Simulation summary

UIrSi (space group Pnma); DFT-PBEsol (remark: other calculations of this phase find no net moment); net magnetic moment: 1.03 μB per formula unit
rhombohedral silver bismuth selenide; DFT-r2SCAN; net magnetic moment: 0.00 μB per formula unit
orthorhombic Cr2OSBr2 (space group Pmmn, no. 59); rVV10 (remark: another spin order may be lower); net magnetic moment: 6.0 μB per formula unit
tetragonal barium iron lead sulfide Ba2FePbS6 (space group P4/mmm, no. 123); r2SCAN+SOC (remark: another spin order may be lower); net magnetic moment: 4.01 μB per formula unit
tetragonal CoZn3 intermetallic (space group I4/mmm, no. 139); DFT-r2SCAN; net magnetic moment: 1.0 μB per formula unit
Fe2Co3Ga (space group C2/m); DFT-r2SCAN (remark: another spin order may be lower); net magnetic moment: 10.45 μB per formula unit
hexagonal Ti3Rh2CoAl3 intermetallic (space group P-62m, no. 189); optB88-vdW; net magnetic moment: 0.41 μB per formula unit
Sr3Ti2Nb2O12 (space group R3); DFT-r2SCAN; net magnetic moment: 0.00 μB per formula unit